Calculated properties

HgTiTeO6 (space group P312) was studied in r2SCAN+rVV10, where its unit-cell volume equals 113.0 Å³, its number of formula units Z equals 1 and its volume per atom equals 12.55 Å³.
Pb4 Sn1 Te5 (space group I4/mmm) was studied in r2SCAN+rVV10, where its unit-cell volume equals 674.1 Å³, its number of formula units Z equals 2 and its volume per atom equals 33.70 Å³.
Ag1 P1 Se1 (space group Pnma) was studied in GGA-PBEsol, where its unit-cell volume (12 atoms) equals 264.1 Å³.
Within GGA-PBEsol, Al5NPAs3 (space group R3m) is found to have a unit-cell volume (hexagonal axes, Z = 3) of 592.1 Å³.
Al1 Au2 (space group P21/m) was studied in GGA-PBEsol, where its unit-cell volume (6 atoms) equals 100.8 Å³ and its volume per atom equals 16.80 Å³.
Within r²SCAN, Ho6 O12 W1 (space group R-3) is found to have a unit-cell volume (hexagonal axes) of 753.5 Å³ and a number of formula units Z of 3.
Al2 Ga3 P5 (space group Imm2) was studied in GGA-PBEsol, where its unit-cell volume equals 405.1 Å³ and its number of atoms in the cell equals 20.
MoCu3 (space group Pmmn) was studied in BEEF-vdW, where its unit-cell volume (Z = 2) equals 105.8 Å³.
Br4 K2 Pb1 (space group C2/m) was studied in rev-vdW-DF2 (remark: doubtful: it relaxed to a cell whose proportions differ from the given one's by over 8%), where its unit-cell volume equals 498.4 Å³ and its number of formula units Z equals 2.
Within r2SCAN+rVV10, H2O (space group I41/amd) is found to have a unit-cell volume of 146.2 Å³ and a number of formula units Z of 8.
W5TiN6 (space group P3m1) was studied in HSE06, where its unit-cell volume (12 atoms) equals 139.2 Å³.
Al1 Na1 Te2 (space group P3m1) was studied in SevenNet-0 (machine-learned potential), where its unit-cell volume equals 142.0 Å³ and its number of formula units Z equals 1.
Ge1 O5 W1 (space group I4mm) was studied in MACE-MPA-0 (machine-learned potential), where its unit-cell volume equals 233.9 Å³ and its number of atoms in the cell equals 14.
Cd4 S5 Sn1 (space group I4/mmm) was studied in MACE-MPA-0 (machine-learned potential), where its unit-cell volume (20 atoms) equals 432.4 Å³.
In5 Ir1 Sc1 (space group P4/mmm) was studied in r²SCAN, where its unit-cell volume equals 153.4 Å³ and its number of formula units Z equals 1.
Sc2Zr2GeO6(BO3)2 (space group C2) was studied in r²SCAN, where its unit-cell volume (38 atoms) equals 407.0 Å³ and its volume per atom equals 10.71 Å³.